Simulation summary

PBE0-1/3 gives BeHg2Zn2Te5 (space group R3m) a volume of the unit cell (hexagonal axes) of 894.5 Å³ and a number of atoms in the cell of 30.
r2SCAN predicts that monoclinic Cs2Zn2STe2 (space group C2/m) has a volume of the unit cell (14 atoms) of 479.6 Å³.
r2SCAN+rVV10 gives tetragonal Cu2CrSe4 (space group P-42m) a volume of the unit cell of 156.0 Å³, a number of formula units Z of 1 and a volume per atom of 22.29 Å³.
r2SCAN+D3(BJ)-ATM+SOC gives triclinic Rb3LuBrCl5 (space group P1) a volume of the unit cell (Z = 1) of 342.9 Å³.
PET-MAD-S 1.6 (machine-learned potential) predicts that orthorhombic Sc4Zn6SiGe (space group Fmm2) has a volume of the unit cell of 813.6 Å³ and a number of formula units Z of 4.
PBEsol gives rhombohedral ScSb3S6 (space group R-3) a volume of the unit cell (hexagonal axes, 60 atoms) of 1496 Å³.
PBEsol gives trigonal BaTiAs2S8 (space group P-3) a volume of the unit cell of 265.7 Å³, a number of atoms in the cell of 12 and a volume per atom of 22.14 Å³.
r2SCAN gives monoclinic MgPb4S4Se (space group C2/m) a volume of the unit cell of 511.8 Å³, a number of formula units Z of 2 and a volume per atom of 25.59 Å³.
r2SCAN predicts that orthorhombic CaMg2Ti2O7 (space group Cmc2_1) has a volume of the unit cell (48 atoms) of 510.2 Å³.
r2SCAN predicts that zabuyelite (lithium carbonate) (space group C2/c) has a volume of the unit cell (24 atoms) of 231.1 Å³.
r2SCAN predicts that monoclinic NaBaB5O9 (space group P2_1/c) has a volume of the unit cell of 748.2 Å³, a number of formula units Z of 4 and a volume per atom of 11.69 Å³.
r2SCAN gives VRh (space group Cmmm) a volume of the unit cell of 107.0 Å³ and a number of formula units Z of 4.
r2SCAN gives monoclinic scandium(III) sulfide (space group C2/c) a volume of the unit cell of 426.4 Å³ and a number of formula units Z of 4.
PBEsol gives SrSb3 (space group Fm-3m) a volume of the unit cell (16 atoms) of 465.0 Å³.
r2SCAN+D3(BJ) gives monoclinic WMoSe2Te2 (space group C2/m) a volume of the unit cell of 549.7 Å³ and a number of atoms in the cell of 24.
GFN1-xTB (tight binding) gives orthorhombic Ge5Si4C (space group Imm2) a volume of the unit cell (Z = 2) of 412.6 Å³.